Calculations on Hf2NbCo9 (space group R-3m) with PET-OMat-S (machine-learned potential) yield an elastic stiffness coefficient c44 of 76.02 GPa, a Poisson's ratio (Voigt–Reuss–Hill average) of 0.300, a polycrystalline longitudinal sound velocity of 5.123 km/s, an isotropic aggregate VS of 2.739 km/s and a θD from elastic constants of 390.0 K.
With r2SCAN, we obtain for MgInGa6 (space group Pmm2) an In 5s electron count per atom (filled states) of 1.2, a DOS-weighted average of E − EF over occupied In 5s states of -4.48 eV, an In 5p electron count per atom (filled states) of 1.7, a DOS-weighted average of E − EF over occupied In 5p states of -4.01 eV, a Ga 4s electron count per atom (filled states) of 1.2 and a DOS-weighted average of E − EF over occupied Ga 4s states of -5.88 eV.